| Crystal | Space group | Method | Result |
|---|---|---|---|
| ordered BaMg$_{0.5}$Zn$_{0.5}$ | P4/mmm | r2SCAN | imaginary part of the interband dielectric function at 0.5 eV 61; imaginary part of the interband dielectric function at 0.75 eV 33; imaginary part of the interband dielectric function at 1 eV 23; imaginary part of the interband dielectric function at 1.25 eV 14; imaginary part of the interband dielectric function at 1.5 eV 8.6; imaginary part of the interband dielectric function at 2 eV 14 |
| Y$_{4}$CNS$_{2}$ | P2/m | r2SCAN | imaginary part of the interband dielectric function at 3 eV 3.8; imaginary part of the interband dielectric function at 5 eV 5.6 |
| TaCo4Pd | F-43m | r2SCAN | imaginary part of the interband dielectric function at 0.5 eV 67; imaginary part of the interband dielectric function at 0.75 eV 68; imaginary part of the interband dielectric function at 1 eV 55; imaginary part of the interband dielectric function at 1.25 eV 43; imaginary part of the interband dielectric function at 1.5 eV 35; imaginary part of the interband dielectric function at 2 eV 21 |
| La$_{2}$Mg$_{3}$Ag | Pmm2 | r2SCAN | imaginary part of the interband dielectric function at 0.5 eV 77; imaginary part of the interband dielectric function at 0.75 eV 71; imaginary part of the interband dielectric function at 1 eV 50; imaginary part of the interband dielectric function at 1.25 eV 35; imaginary part of the interband dielectric function at 1.5 eV 31; imaginary part of the interband dielectric function at 2 eV 17 |
| SrCu2AlSe4 | I-42m | r2SCAN | imaginary part of the interband dielectric function at 0.5 eV 17; imaginary part of the interband dielectric function at 0.75 eV 6.5; imaginary part of the interband dielectric function at 1 eV 1.3; imaginary part of the interband dielectric function at 1.25 eV 1.8; imaginary part of the interband dielectric function at 1.5 eV 1.6; imaginary part of the interband dielectric function at 2 eV 2.8 |
| Mo$_{2}$Si | I4/mcm | r2SCAN | imaginary part of the interband dielectric function at 0.5 eV 75; imaginary part of the interband dielectric function at 0.75 eV 43; imaginary part of the interband dielectric function at 1 eV 32; imaginary part of the interband dielectric function at 1.25 eV 32; imaginary part of the interband dielectric function at 1.5 eV 28; imaginary part of the interband dielectric function at 2 eV 29 |
| Ca2NiAgN | P4/mmm | r2SCAN | imaginary part of the interband dielectric function at 0.5 eV 32; imaginary part of the interband dielectric function at 0.75 eV 26; imaginary part of the interband dielectric function at 1 eV 14; imaginary part of the interband dielectric function at 1.25 eV 13; imaginary part of the interband dielectric function at 1.5 eV 13; imaginary part of the interband dielectric function at 2 eV 12 |
| Co3DyB2 | P6/mmm | r2SCAN | imaginary part of the interband dielectric function at 0.5 eV 51; imaginary part of the interband dielectric function at 0.75 eV 38; imaginary part of the interband dielectric function at 1 eV 31; imaginary part of the interband dielectric function at 1.25 eV 31; imaginary part of the interband dielectric function at 1.5 eV 28; imaginary part of the interband dielectric function at 2 eV 21 |
| LaRh$_{2}$As | Cmcm | r2SCAN | imaginary part of the interband dielectric function at 0.5 eV 37; imaginary part of the interband dielectric function at 0.75 eV 33; imaginary part of the interband dielectric function at 1 eV 33; imaginary part of the interband dielectric function at 1.25 eV 24; imaginary part of the interband dielectric function at 1.5 eV 23; imaginary part of the interband dielectric function at 2 eV 18 |
| Sr5Pt2Zn5 | C2/m | r2SCAN | imaginary part of the interband dielectric function at 0.5 eV 68; imaginary part of the interband dielectric function at 0.75 eV 51; imaginary part of the interband dielectric function at 1 eV 36; imaginary part of the interband dielectric function at 1.25 eV 21; imaginary part of the interband dielectric function at 1.5 eV 15; imaginary part of the interband dielectric function at 2 eV 8.9 |
| Mg$_{6}$PtAu$_{5}$ | Immm | r2SCAN | imaginary part of the interband dielectric function at 3 eV 3.5; imaginary part of the interband dielectric function at 5 eV 2.3 |
| Sc$_{2}$RhAu | P4/mmm | r2SCAN | imaginary part of the interband dielectric function at 0.5 eV 31; imaginary part of the interband dielectric function at 0.75 eV 29; imaginary part of the interband dielectric function at 1 eV 18; imaginary part of the interband dielectric function at 1.25 eV 10; imaginary part of the interband dielectric function at 1.5 eV 8.2; imaginary part of the interband dielectric function at 2 eV 6.7 |
| La$_{4}$Au$_{2}$N | Cmce | r2SCAN | imaginary part of the interband dielectric function at 0.5 eV 54; imaginary part of the interband dielectric function at 0.75 eV 30; imaginary part of the interband dielectric function at 1 eV 28; imaginary part of the interband dielectric function at 1.25 eV 25; imaginary part of the interband dielectric function at 1.5 eV 21; imaginary part of the interband dielectric function at 2 eV 12 |
| CsC6 | P63/mmc | r2SCAN | imaginary part of the interband dielectric function at 3 eV 1.1; imaginary part of the interband dielectric function at 5 eV 1.4 |
| YRu2Ga2 | I4/mmm | r2SCAN | imaginary part of the interband dielectric function at 0.5 eV 50; imaginary part of the interband dielectric function at 0.75 eV 37; imaginary part of the interband dielectric function at 1 eV 25; imaginary part of the interband dielectric function at 1.25 eV 24; imaginary part of the interband dielectric function at 1.5 eV 25; imaginary part of the interband dielectric function at 2 eV 27 |
| Ca2Pt5Be4 | Fmmm | r2SCAN | imaginary part of the interband dielectric function at 0.5 eV 60; imaginary part of the interband dielectric function at 0.75 eV 41; imaginary part of the interband dielectric function at 1 eV 43; imaginary part of the interband dielectric function at 1.25 eV 42; imaginary part of the interband dielectric function at 1.5 eV 33; imaginary part of the interband dielectric function at 2 eV 15 |
| Mn2As | P4/nmm | r2SCAN | imaginary part of the interband dielectric function at 3 eV 11; imaginary part of the interband dielectric function at 5 eV 8.6 |
| Ba$_{2}$InGe$_{2}$ | P4/mbm | r2SCAN | imaginary part of the interband dielectric function at 3 eV 9.0; imaginary part of the interband dielectric function at 5 eV 8.0 |
| Ca$_{3}$Ni$_{2}$Ge$_{3}$ | Cmcm | r2SCAN | imaginary part of the interband dielectric function at 0.5 eV 36; imaginary part of the interband dielectric function at 0.75 eV 23; imaginary part of the interband dielectric function at 1 eV 20; imaginary part of the interband dielectric function at 1.25 eV 16; imaginary part of the interband dielectric function at 1.5 eV 17; imaginary part of the interband dielectric function at 2 eV 13 |
| NiAuSb$_{2}$ | P-3m1 | r2SCAN | imaginary part of the interband dielectric function at 3 eV 14; imaginary part of the interband dielectric function at 5 eV 6.0 |
| La$_{2}$Ni$_{3}$Ga$_{4}$Al | P-4m2 | r2SCAN | imaginary part of the interband dielectric function at 3 eV 13; imaginary part of the interband dielectric function at 5 eV 8.5 |
| YAgSi2 | Cmcm | r2SCAN | imaginary part of the interband dielectric function at 0.5 eV 44; imaginary part of the interband dielectric function at 0.75 eV 35; imaginary part of the interband dielectric function at 1 eV 41; imaginary part of the interband dielectric function at 1.25 eV 34; imaginary part of the interband dielectric function at 1.5 eV 23; imaginary part of the interband dielectric function at 2 eV 19 |
| TiNiPd$_{3}$ | C2/m | r2SCAN | imaginary part of the interband dielectric function at 0.5 eV 82; imaginary part of the interband dielectric function at 0.75 eV 53; imaginary part of the interband dielectric function at 1 eV 40; imaginary part of the interband dielectric function at 1.25 eV 37; imaginary part of the interband dielectric function at 1.5 eV 36; imaginary part of the interband dielectric function at 2 eV 33 |
| AgAuBi | F-43m | r2SCAN | imaginary part of the interband dielectric function at 0.5 eV 27; imaginary part of the interband dielectric function at 0.75 eV 31; imaginary part of the interband dielectric function at 1 eV 20; imaginary part of the interband dielectric function at 1.25 eV 11; imaginary part of the interband dielectric function at 1.5 eV 4.6; imaginary part of the interband dielectric function at 2 eV 11 |
| VNi$_{6}$Sn | P4/mmm | r2SCAN | imaginary part of the interband dielectric function at 3 eV 14; imaginary part of the interband dielectric function at 5 eV 6.6 |
| Ba$_{2}$IrPd$_{3}$Sb$_{4}$ | P-4m2 | r2SCAN | imaginary part of the interband dielectric function at 3 eV 7.7; imaginary part of the interband dielectric function at 5 eV 7.7 |
| SrCu6Ga6 | Immm | r2SCAN | imaginary part of the interband dielectric function at 3 eV 13; imaginary part of the interband dielectric function at 5 eV 7.3 |
| BaPtGaAl2 | I4mm | r2SCAN | imaginary part of the interband dielectric function at 3 eV 9.9; imaginary part of the interband dielectric function at 5 eV 6.1 |
| La5Ni6Al11 | Cmmm | r2SCAN | imaginary part of the interband dielectric function at 3 eV 15; imaginary part of the interband dielectric function at 5 eV 7.8 |
| Mg$_{4}$RhAg$_{2}$ | R-3m | r2SCAN | imaginary part of the interband dielectric function at 0.5 eV 73; imaginary part of the interband dielectric function at 0.75 eV 36; imaginary part of the interband dielectric function at 1 eV 26; imaginary part of the interband dielectric function at 1.25 eV 22; imaginary part of the interband dielectric function at 1.5 eV 16; imaginary part of the interband dielectric function at 2 eV 16 |
| MgRh$_{2}$In | Fm-3m | r2SCAN | imaginary part of the interband dielectric function at 0.5 eV 15; imaginary part of the interband dielectric function at 0.75 eV 18; imaginary part of the interband dielectric function at 1 eV 18; imaginary part of the interband dielectric function at 1.25 eV 19; imaginary part of the interband dielectric function at 1.5 eV 20; imaginary part of the interband dielectric function at 2 eV 17 |
| AuSbAs$_{2}$ | R3m | r2SCAN | imaginary part of the interband dielectric function at 0.5 eV 126; imaginary part of the interband dielectric function at 0.75 eV 100; imaginary part of the interband dielectric function at 1 eV 60; imaginary part of the interband dielectric function at 1.25 eV 75; imaginary part of the interband dielectric function at 1.5 eV 37; imaginary part of the interband dielectric function at 2 eV 18 |